Computed values

Crystal & Symmetry & System & Functional & Remark & Result \\
\hline
rhombohedral MgSb$_2$Te$_4$ & No. 166 & hole carriers & r2SCAN + SOC & The undoped crystal's own electrons and holes change the coefficient by 10 μV/K or more up to 10¹⁸ per cm³ at 600 K and up to 10¹⁹ at 900 K, and the second set's often at heavier doping and lower temperature too. Those values, of which some even have their sign reversed, hang on the gap, and on giving electrons and holes the same relaxation time. r2SCAN usually makes a gap too narrow. HSE06 gives these bands a gap of 0.48 eV & Seebeck coefficient α for a doping density of 1e+18/cm³ at 600 K 205 μV/K; Seebeck coefficient α for a doping density of 1e+19/cm³ at 600 K 276 μV/K; Seebeck coefficient α for a doping density of 1e+20/cm³ at 600 K 133 μV/K; Seebeck coefficient α for a doping density of 1e+21/cm³ at 600 K 118 μV/K \\
tetragonal ScZrTaO$_6$ & No. 102 & hole carriers & r2SCAN + SOC & - & Seebeck coefficient α for a doping density of 1e+18/cm³ at 600 K 671 μV/K; Seebeck coefficient α for a doping density of 1e+19/cm³ at 600 K 473 μV/K; Seebeck coefficient α for a doping density of 1e+20/cm³ at 600 K 278 μV/K; Seebeck coefficient α for a doping density of 1e+21/cm³ at 600 K 107 μV/K \\
La2MgZnS5 & Cmc21 & electrons & r2SCAN + SOC & - & Seebeck coefficient α for a doping density of 1e+18/cm³ at 600 K -550 μV/K; Seebeck coefficient α for a doping density of 1e+19/cm³ at 600 K -352 μV/K; Seebeck coefficient α for a doping density of 1e+20/cm³ at 600 K -166 μV/K; Seebeck coefficient α for a doping density of 1e+21/cm³ at 600 K -39 μV/K \\
triclinic SiAsS & No. 2 & conduction-band electrons & r2SCAN + SOC & - & Seebeck coefficient α for a doping density of 1e+18/cm³ at 600 K -622 μV/K; Seebeck coefficient α for a doping density of 1e+19/cm³ at 600 K -424 μV/K; Seebeck coefficient α for a doping density of 1e+20/cm³ at 600 K -232 μV/K; Seebeck coefficient α for a doping density of 1e+21/cm³ at 600 K -84 μV/K \\
triclinic YPSe$_3$S & No. 2 & hole carriers & r2SCAN + SOC & - & Seebeck coefficient α for a doping density of 1e+18/cm³ at 600 K 704 μV/K; Seebeck coefficient α for a doping density of 1e+19/cm³ at 600 K 506 μV/K; Seebeck coefficient α for a doping density of 1e+20/cm³ at 600 K 310 μV/K; Seebeck coefficient α for a doping density of 1e+21/cm³ at 600 K 136 μV/K \\
orthorhombic LaO(NO$_3$) (lanthanum oxynitrate) & No. 54 & conduction-band electrons & r2SCAN + SOC & The electrons are so heavy that they may hop rather than move in bands, which the calculation assumes & Seebeck coefficient α for a doping density of 1e+18/cm³ at 600 K -823 μV/K; Seebeck coefficient α for a doping density of 1e+19/cm³ at 600 K -624 μV/K; Seebeck coefficient α for a doping density of 1e+20/cm³ at 600 K -426 μV/K; Seebeck coefficient α for a doping density of 1e+21/cm³ at 600 K -226 μV/K \\
Cu2CdGeTe2Se2 & C2 & electrons & HSE06 + SOC & - & Seebeck coefficient α for a doping density of 1e+18/cm³ at 600 K -362 μV/K; Seebeck coefficient α for a doping density of 1e+19/cm³ at 600 K -207 μV/K; Seebeck coefficient α for a doping density of 1e+20/cm³ at 600 K -110 μV/K \\
monoclinic KCu$_3$Te$_2$ & No. 12 & conduction-band electrons & HSE06 + SOC & - & Seebeck coefficient α for a doping density of 1e+18/cm³ at 600 K -489 μV/K; Seebeck coefficient α for a doping density of 1e+19/cm³ at 600 K -310 μV/K; Seebeck coefficient α for a doping density of 1e+20/cm³ at 600 K -181 μV/K; Seebeck coefficient α for a doping density of 1e+21/cm³ at 600 K -53 μV/K \\
monoclinic Ca$_2$GaGeP & No. 11 & conduction-band electrons & HSE06 + SOC & - & Seebeck coefficient α for a doping density of 1e+19/cm³ at 600 K -366 μV/K; Seebeck coefficient α for a doping density of 1e+20/cm³ at 600 K -250 μV/K; Seebeck coefficient α for a doping density of 1e+21/cm³ at 600 K -86 μV/K \\
cubic SrSc$_2$O$_4$ (strontium scandate) & No. 227 & conduction-band electrons & HSE06 + SOC & - & Seebeck coefficient α for a doping density of 1e+18/cm³ at 600 K -624 μV/K; Seebeck coefficient α for a doping density of 1e+19/cm³ at 600 K -426 μV/K; Seebeck coefficient α for a doping density of 1e+20/cm³ at 600 K -235 μV/K; Seebeck coefficient α for a doping density of 1e+21/cm³ at 600 K -85 μV/K \\
hexagonal BaCa$_2$Y$_6$O$_{12}$ & No. 174 & hole carriers & r2SCAN + SOC & The holes are so heavy that they may hop rather than move in bands, which the calculation assumes & Seebeck coefficient α for a doping density of 1e+18/cm³ at 600 K 819 μV/K; Seebeck coefficient α for a doping density of 1e+19/cm³ at 600 K 620 μV/K; Seebeck coefficient α for a doping density of 1e+20/cm³ at 600 K 422 μV/K; Seebeck coefficient α for a doping density of 1e+21/cm³ at 600 K 225 μV/K \\
CaGa2Se2S2 & Cccm & electrons & HSE06 + SOC & - & Seebeck coefficient α for a doping density of 1e+18/cm³ at 600 K -579 μV/K; Seebeck coefficient α for a doping density of 1e+19/cm³ at 600 K -384 μV/K; Seebeck coefficient α for a doping density of 1e+20/cm³ at 600 K -208 μV/K; Seebeck coefficient α for a doping density of 1e+21/cm³ at 600 K -71 μV/K \\
orthorhombic Cs$_2$ZrO$_3$ (cesium zirconate) & No. 63 & hole carriers & HSE06 + SOC & - & Seebeck coefficient α for a doping density of 1e+18/cm³ at 600 K 836 μV/K; Seebeck coefficient α for a doping density of 1e+19/cm³ at 600 K 638 μV/K; Seebeck coefficient α for a doping density of 1e+20/cm³ at 600 K 440 μV/K; Seebeck coefficient α for a doping density of 1e+21/cm³ at 600 K 246 μV/K \\
trigonal Ag$_2$Hf(PO$_4$)$_2$ & No. 147 & conduction-band electrons & HSE06 + SOC & - & Seebeck coefficient α for a doping density of 1e+18/cm³ at 600 K -516 μV/K; Seebeck coefficient α for a doping density of 1e+19/cm³ at 600 K -320 μV/K; Seebeck coefficient α for a doping density of 1e+20/cm³ at 600 K -142 μV/K \\
triclinic IrP$_3$O$_9$ & No. 2 & hole carriers & HSE06 + SOC & The holes are so heavy that they may hop rather than move in bands, which the calculation assumes & Seebeck coefficient α for a doping density of 1e+18/cm³ at 600 K 766 μV/K; Seebeck coefficient α for a doping density of 1e+19/cm³ at 600 K 567 μV/K; Seebeck coefficient α for a doping density of 1e+20/cm³ at 600 K 368 μV/K; Seebeck coefficient α for a doping density of 1e+21/cm³ at 600 K 165 μV/K \\
CdSb-type zinc monoarsenide & - & hole carriers & HSE06 + SOC & - & Seebeck coefficient α for a doping density of 1e+18/cm³ at 600 K 504 μV/K; Seebeck coefficient α for a doping density of 1e+19/cm³ at 600 K 309 μV/K; Seebeck coefficient α for a doping density of 1e+20/cm³ at 600 K 135 μV/K \\
monoclinic AgP$_2$ (silver diphosphide) & No. 14 & hole carriers & r2SCAN + SOC & The undoped crystal's own electrons and holes change the coefficient by 10 μV/K or more up to 10¹⁸ per cm³ at 900 K, and the second set's often at heavier doping and lower temperature too. Those values hang on the gap, and on giving electrons and holes the same relaxation time. r2SCAN usually makes a gap too narrow. HSE06 gives these bands a gap of 1.23 eV & Seebeck coefficient α for a doping density of 1e+18/cm³ at 600 K 513 μV/K; Seebeck coefficient α for a doping density of 1e+19/cm³ at 600 K 321 μV/K; Seebeck coefficient α for a doping density of 1e+20/cm³ at 600 K 168 μV/K; Seebeck coefficient α for a doping density of 1e+21/cm³ at 600 K 84 μV/K \\
SrBiCuOSe2 & P21/m & holes & r2SCAN + SOC & The undoped crystal's own electrons and holes change the coefficient by 10 μV/K or more up to 10¹⁸ per cm³ at 600 K and up to 10¹⁹ at 900 K, and the second set's often at heavier doping and lower temperature too. Those values, of which some even have their sign reversed, hang on the gap, and on giving electrons and holes the same relaxation time. r2SCAN usually makes a gap too narrow. HSE06 gives these bands a gap of 1.40 eV & Seebeck coefficient α for a doping density of 1e+18/cm³ at 600 K 682 μV/K; Seebeck coefficient α for a doping density of 1e+19/cm³ at 600 K 525 μV/K; Seebeck coefficient α for a doping density of 1e+20/cm³ at 600 K 329 μV/K; Seebeck coefficient α for a doping density of 1e+21/cm³ at 600 K 144 μV/K \\
hexagonal Ba$_3$ScTe$_5$ & No. 193 & hole carriers & r2SCAN + SOC & The undoped crystal's own electrons and holes change the coefficient by 10 μV/K or more up to 10²⁰ per cm³ at 300 K, up to 10²¹ at 600 K and up to 10²¹ at 900 K, and the second set's often at heavier doping and lower temperature too. Those values, of which some even have their sign reversed, hang on the overlap, and on giving electrons and holes the same relaxation time. r2SCAN can close a real gap. HSE06 gives these bands no gap & Seebeck coefficient α for a doping density of 1e+18/cm³ at 600 K 0 μV/K; Seebeck coefficient α for a doping density of 1e+19/cm³ at 600 K 0 μV/K; Seebeck coefficient α for a doping density of 1e+20/cm³ at 600 K -1 μV/K; Seebeck coefficient α for a doping density of 1e+21/cm³ at 600 K -2 μV/K \\
tetragonal LaScO$_2$S & No. 99 & conduction-band electrons & HSE06 + SOC & - & Seebeck coefficient α for a doping density of 1e+18/cm³ at 600 K -628 μV/K; Seebeck coefficient α for a doping density of 1e+19/cm³ at 600 K -431 μV/K; Seebeck coefficient α for a doping density of 1e+20/cm³ at 600 K -242 μV/K; Seebeck coefficient α for a doping density of 1e+21/cm³ at 600 K -115 μV/K \\
triclinic Cs$_2$LiNbS$_4$ & No. 2 & hole carriers & HSE06 + SOC & - & Seebeck coefficient α for a doping density of 1e+18/cm³ at 600 K 741 μV/K; Seebeck coefficient α for a doping density of 1e+19/cm³ at 600 K 542 μV/K; Seebeck coefficient α for a doping density of 1e+20/cm³ at 600 K 345 μV/K; Seebeck coefficient α for a doping density of 1e+21/cm³ at 600 K 158 μV/K \\
rhombohedral AuIrSe$_2$ & No. 166 & conduction-band electrons & r2SCAN + SOC & The undoped crystal's own electrons and holes change the coefficient by 10 μV/K or more up to 10¹⁹ per cm³ at 900 K, and the second set's often at heavier doping and lower temperature too. Those values hang on the gap, and on giving electrons and holes the same relaxation time. r2SCAN usually makes a gap too narrow. HSE06 gives these bands a gap of 1.40 eV & Seebeck coefficient α for a doping density of 1e+18/cm³ at 600 K -603 μV/K; Seebeck coefficient α for a doping density of 1e+19/cm³ at 600 K -411 μV/K; Seebeck coefficient α for a doping density of 1e+20/cm³ at 600 K -221 μV/K; Seebeck coefficient α for a doping density of 1e+21/cm³ at 600 K -78 μV/K \\
trigonal KInBr$_3$ & No. 147 & conduction-band electrons & r2SCAN + SOC & - & Seebeck coefficient α for a doping density of 1e+18/cm³ at 600 K -576 μV/K; Seebeck coefficient α for a doping density of 1e+19/cm³ at 600 K -378 μV/K; Seebeck coefficient α for a doping density of 1e+20/cm³ at 600 K -189 μV/K \\
orthorhombic ordered Ba$_{0.75}$Ca$_{0.25}$O & No. 38 & conduction-band electrons & HSE06 + SOC & - & Seebeck coefficient α for a doping density of 1e+18/cm³ at 600 K -580 μV/K; Seebeck coefficient α for a doping density of 1e+19/cm³ at 600 K -384 μV/K; Seebeck coefficient α for a doping density of 1e+20/cm³ at 600 K -205 μV/K; Seebeck coefficient α for a doping density of 1e+21/cm³ at 600 K -88 μV/K \\